Simulation summary

Task: estimate the HSE06 hybrid DFT result for titanium on the aluminum site (TiAl) in sapphire (Al<sub>2</sub>O<sub>3</sub>) (remark: shallow levels aren't counted).
Answer: highest stable charge 1 e and lowest stable charge -1 e

Q: What does HSE06 hybrid DFT give for nitrogen on the oxygen site (NO) in monoclinic InGaZnO<sub>4</sub> (space group P2/m, No. 10) (chemically ordered alloy) (remark: N_O(+5) may not be converged; shallow levels aren't counted)?
A: The highest stable charge is 5 e.

Q: What does HSE06 hybrid DFT give for phosphorus on the nitrogen site (PN) in wurtzite GaN (remark: shallow levels aren't counted)?
A: The highest stable charge is 1 e and the lowest stable charge is 0 e.

Task: estimate the HSE06 hybrid DFT result for F on O's site next to Y on Ge's site in alpha-quartz GeO2 (space group P3121) (remark: the host may rearrange around F_O–Y_Ge(+2); shallow levels aren't counted).
Answer: highest stable charge 2 e

Task: estimate the HSE06 hybrid DFT result for the hydrogen interstitial complexed with the hydrogen interstitial (H<sub>i</sub>–H<sub>i</sub>) in wurtzite AlN (space group P6<sub>3</sub>mc, No. 186) (remark: shallow levels aren't counted).
Answer: highest stable charge 2 e and lowest stable charge -2 e

Task: estimate the HSE06 hybrid DFT result for silicon on the scandium site complexed with fluorine on the oxygen site (SiSc–FO) in cubic Sc<sub>2</sub>O<sub>3</sub> (space group Ia-3, No. 206) (remark: shallow levels aren't counted).
Answer: highest stable charge 2 e and lowest stable charge -2 e